We ran r2SCAN+rVV10 on Nb2IrS6 in C2/m and found that its Fermi-level DOS including spin-orbit effects is 0.27 per eV per atom and its atomisation energy per atom including spin-orbit effects is 5.21 eV/atom.

When Ti2Co3Sn2 in R3m, No. 160 is calculated with DFT-r2SCAN, the Fermi-level DOS including spin-orbit effects is 0.67 per eV per atom.

We ran DFT-r2SCAN on ScHf5Zr3 in P6_3/mcm, No. 193 and found that its Fermi-level DOS including spin-orbit effects is 0.56 per eV per atom and its atomisation energy per atom including spin-orbit effects is 5.65 eV/atom.

We ran DFT-r2SCAN on HfNbNiGe2 in C2/m and found that its Fermi-level DOS including spin-orbit effects is 0.46 per eV per atom.